Simulation summary

Crystal	Space group	Method	Result
ZnLi3	Pm-3m	GGA-PBEsol	cell volume V (4 atoms) 64.58 Å³
Mg2Er3Cr13	R-3m	GGA-PBE	cell volume V (hexagonal axes, 54 atoms) 815.4 Å³
SrCuSb	P63/mmc	GGA-PBEsol	cell volume V (Z = 2) 151.0 Å³
8H-zinc sulfide	-	r2SCAN+D4	cell volume V 309.6 Å³; number of formula units Z 8; volume per atom 19.35 Å³
Mg16InAl12	I-43m	r²SCAN	cell volume V (Z = 2) 1155 Å³
CsBaF3	R3c	GGA-PBEsol	cell volume V (hexagonal axes, 30 atoms) 729.1 Å³; volume per atom 24.30 Å³
SbCl5	P63/mmc	HSE06+D3	cell volume V (12 atoms) 399.3 Å³
AuAg	Pm-3m	GGA-PBEsol	cell volume V (2 atoms) 33.74 Å³
ScTaN2	R3m	GGA-PBEsol	cell volume V (hexagonal axes, 12 atoms) 128.6 Å³; volume per atom 10.72 Å³
Co7Ir	Fm-3m	r²SCAN	cell volume V (32 atoms) 368.3 Å³; volume per atom 11.51 Å³
Sc3RuGa2Al3	P-62m	GGA-PBEsol	cell volume V 155.4 Å³; number of atoms in the cell 9; volume per atom 17.27 Å³
LaIn3	Pm-3m	vdW-DF-C09	cell volume V 105.5 Å³; number of formula units Z 1